{"formula": "CsCoC4O4", "sg": "I-4, tetragonal", "xc": "r²SCAN+SOC", "SOC-induced valence-band spin splitting [meV]": 17, "conduction band spin-splitting energy [meV]": 0.00}
{"formula": "K3Zn(NO3)Cl4", "sg": "Pnma, orthorhombic", "xc": "r²SCAN+SOC", "SOC-induced valence-band spin splitting [meV]": 0.00, "α (VB spin splitting) [eV Å]": 0.00, "conduction band spin-splitting energy [meV]": 0.00, "k-linear conduction-band spin-splitting coefficient [eV Å]": 0.00}
{"formula": "In2S5", "sg": "Cc, monoclinic", "xc": "r²SCAN+SOC", "SOC-induced valence-band spin splitting [meV]": 0.00, "conduction band spin-splitting energy [meV]": 0.00}
{"formula": "CsK2I3", "sg": "Immm, orthorhombic", "xc": "r²SCAN+SOC", "SOC-induced valence-band spin splitting [meV]": 0.00, "α (VB spin splitting) [eV Å]": 0.00, "conduction band spin-splitting energy [meV]": 0.00, "k-linear conduction-band spin-splitting coefficient [eV Å]": 0.00}